Computed values

[r²SCAN+rVV10] MoSeS/PdSe2 van der Waals heterostructure: binding energy = 16.02 meV/Å², spacing = 3.271 Å, interface dipole = 0.063 eV
[r²SCAN] Li13Sn5 (P-3m1), (10-10) surface, ending in half a plane of Li4Sn2 over Li4Sn2 and, on the other side, ending in half a plane of Li4Sn2 over Li5Sn: mean surface energy = 0.80 J/m², mean tensile surface stress averaged over directions = 0.1 N/m
[r²SCAN+rVV10] Rb6AuI3Br2 (#12): rms displacement along one axis at 298 K (Rb) = 0.184 Å, rms displacement along one axis at 298 K (Au) = 0.199 Å, rms displacement along one axis at 298 K (I) = 0.185 Å, rms displacement along one axis at 298 K (Br) = 0.181 Å
[r²SCAN] TiMnCo (#74): magnetisation = 0.87 T, spin polarisation at Fermi level = -7 %
[r²SCAN+rVV10] amorphous 49.6Ta2O5–21.4Bi2O3–15.4ZnO–13.7TiO2 (mol%) (remark: a learned potential made the glass; this method failed its lab check; its conductivities tend to be low): Allen-Feldman thermal conductivity (600 K) = 0.721 W/(m K)
[r²SCAN] La2Au4Ga3Sb (#115): permittivity at 633 nm (ε1) = -2.7, permittivity at 633 nm (ε2) = 18
[r²SCAN] Sr3YPd8 (Cm), neutral Sr vacancy (next to 12 Pd, 3 Sr and 1 Y), 36-atom cell, from the pure elements: formation energy = 0.87 eV
[r²SCAN] Cu(AsF6)F (#74): nearest neighbours (As–F) = 1.70 Å, nearest neighbours (Cu–F) = 1.84 Å
[r²SCAN] Cs4STe (R-3m): formation energy = -1.22 eV/atom
[r²SCAN+rVV10] Fm-3m InTe(100) on I41/a BaMoO4(001) (remark: this method failed a lab check: work of separation): work of separation = 0.33 J/m²
[r²SCAN+rVV10] C15H7BBr4F2N2 (#15): mean electron effective mass = 5.20 m_e
[r²SCAN] PrRhIn5 (P4/mmm), dilute Cu solute (remark: it replaces Rh): heat of solution at saturation = 0.22 eV, change of volume = 1.2 Å³ per solute atom
[r²SCAN] Ti8Mo2Rh (C2/m): field gradient Vzz (Mo) = 9.39 ×10²¹ V/m², field gradient's asymmetry (Mo) = 0.28, quadrupole coupling size (Mo) = 4.99 MHz, highest NQR line (Mo) = 1.48 MHz, field gradient Vzz (Rh) = 3.80 ×10²¹ V/m², field gradient's asymmetry (Rh) = 0.22
[r²SCAN] (100) Ba2Sn surface (#62), outermost layer Ba, subsurface Ba and 2 Sn: outer atoms move out from slab middle (Ba) = -0.40 Å
[PET-OMat-S (machine-learned potential)] Co2NiSn2 (R3m): lowest optical phonon at the zone centre (negative if imaginary) = 88.42 cm⁻¹
[N12] Bi2O2Se (#71), in the Bi2O2S lattice: median energy of the optical transitions = 3.862 eV